Crystal, Symmetry, Case, Functional, Surface ionization potential [eV]
MnCuLaSe₃, "P2₁/m, monoclinic", "(001) surface plane, terminated by Se over MnSe, from the bulk band edges", DFT (r2SCAN), 5.27